First-principles data

Within r2SCAN, hexagonal C1 Mn1 N2 (P6<sub>3</sub>/mmc, #194) (on the lattice of CoCN2) is found to have an average nearest-neighbour interatomic distance of 1.415 Å and an average Mn-site bond length (6 nearest neighbors) of 2.034 Å. The (110) face of tetragonal Ba4 La1 Mg5 (P4/mmm, #123) (11.8 Å film) was studied in r2SCAN, where its average nearest-neighbour interatomic distance equals 3.523 Å, its slab thickness d between the centres of the outermost atoms equals 9.641 Å and its shortest interatomic contact equals 3.259 Å. β-Ge3N4 (P63/m) (+3.6% shear strain between [1-100] and [11-20]) was studied in r2SCAN, where its average nearest-neighbour interatomic distance equals 1.834 Å, its min. Ge–1NN distance equals 1.829 Å and its first-shell Ge bond distance (max.) equals 1.851 Å. Within HSE06, orthorhombic Cu2 Ge1 S4 Zn1 (Ama2, #40) (-3% biaxial strain in the (001) plane, other dimensions held) is found to have an average nearest-neighbour interatomic distance of 2.226 Å, a min. Ge–1NN distance of 2.168 Å and a first-shell Ge bond distance (max.) of 2.255 Å. ScHI2 (R3m) (+1.5% shear strain between [1-100] and [0001]) was studied in HSE06+D3, where its average nearest-neighbour interatomic distance equals 2.576 Å, its min. I–1NN distance equals 2.965 Å and its first-shell I bond distance (max.) equals 2.968 Å. Within PBEsol, a slab cut parallel to the (110) plane of Al2 Co3 Mg1 (about 8 Å thick, with Ga for the outermost Al) is found to have an average nearest-neighbour interatomic distance of 2.425 Å, a thickness between the outermost atoms of 6.743 Å and a substituent–host NN distance in the slab of 2.393 Å. rhombohedral Ag1 Cl6 Mn1 Sn1 Tl1 (R3, #146) (on the lattice of TlAgMnSnBr6) was studied in r2SCAN, where its average nearest-neighbour interatomic distance equals 2.670 Å and its average distance from the Cl site to its first coordination shell equals 2.917 Å. rhombohedral Cd1 Cr1 F6 (R-3, #148) (on the lattice of ZnCrF6) was studied in r2SCAN, where its average nearest-neighbour interatomic distance equals 1.864 Å and its average Cd-site bond length (6 nearest neighbors) equals 2.207 Å. SrCuIn2Ge (I4mm) (on the lattice of SrAuIn2Ge) was studied in r2SCAN, where its average nearest-neighbour interatomic distance equals 2.765 Å and its average Cu-site bond length (5 nearest neighbors) equals 2.688 Å. The (001) face of tetragonal Co4 Ge6 Zr1 (I-42m, #121) (8.5 Å film) was studied in r2SCAN, where its average nearest-neighbour interatomic distance equals 2.345 Å, its slab thickness d between the centres of the outermost atoms equals 8.070 Å and its shortest interatomic contact equals 2.264 Å. Within HSE06, Föppl-structure LiO (-4.5% biaxial strain in the (10-10) plane, other dimensions held) is found to have an average nearest-neighbour interatomic distance of 1.732 Å, a min. Li–1NN distance of 1.906 Å and a first-shell Li bond distance (max.) of 2.105 Å. Within r2SCAN, the (100) face of orthorhombic Ag4 Ge2 Sr1 (Cmmm, #65) (4.4 Å film) is found to have an average nearest-neighbour interatomic distance of 2.678 Å, a slab thickness d between the centres of the outermost atoms of 2.298 Å and a shortest interatomic contact of 2.558 Å.